Computed values

At the PBEsol+DMFT at 600 K with no U on the anions level, 2H delafossite cuprous ferrite (double counting: following, bands: pbesol, kelvin: 600) shows a DMFT magnetic-ion character of the band-edge states (lesser of the two edge values, 0 if there is no gap or a broad band defines it) of 10 %.